Simulation summary

r2SCAN meta-GGA run on V3Bi2Sr3O14 [P-1, #2] (remark: metallic, and in good metals electrons carry most of the heat) finished: Pugh ratio (K/G) = 2.31, longitudinal sound velocity = 4.25 km/s, transverse wave speed cT = 2.23 km/s, average sound velocity = 2.49 km/s, T_Debye = 303 K, theoretical minimum κL = 0.81 W m-1 K-1
r2SCAN meta-GGA run on Ag2C2O5 [P1, #1] finished: Pugh ratio (K/G) = 4.63, longitudinal sound velocity = 3.50 km/s, transverse wave speed cT = 1.43 km/s, average sound velocity = 1.62 km/s, T_Debye = 210 K, theoretical minimum κL = 0.67 W m-1 K-1